Computed values

ferroelectric LiNbO3 by DFT (LDA) -> cell volume V (hexagonal axes, 30 atoms) 307.2 Å³
HgZnS2 (P3m1) by DFT-PBEsol -> unit cell volume (4 atoms) 88.80 Å³